We ran PET-MAD-S 1.6 (machine-learned potential) on monoclinic BaSbAs₂ (C2/m) and found that its unit cell volume (Z = 4) is 485.0 Å³.
We ran HSE on rhombohedral TaNi₂ScO₆ (R3) and found that its cell volume V (hexagonal axes, Z = 3) is 324.6 Å³.
When CuBr-IV (P4/nmm) is calculated with r2SCAN+D4, the conventional cell volume (4 atoms) is 86.48 Å³.
When rhombohedral MgPb₃S₂Se₂ (R-3m) is calculated with GGA-PBEsol, the unit-cell volume (hexagonal axes) is 598.1 Å³ and the number of atoms in the cell is 24.
We ran HSE on tetragonal Al₂InVSr₂S₈ (P-42m) and found that its unit-cell volume is 349.0 Å³ and its number of formula units Z is 1.
We ran rev-vdW-DF2 on tetragonal Sn₃Ge₂C (I-4m2) and found that its conventional cell volume (Z = 2) is 304.5 Å³.
We ran r²SCAN on monoclinic ZrU₂Li₂S₆ (C2/m) and found that its unit cell volume (Z = 2) is 495.4 Å³.
When chalcopyrite AgGaSe2 (I-42d) is calculated with r²SCAN, the unit cell volume (16 atoms) is 397.9 Å³ and the volume per atom is 24.87 Å³.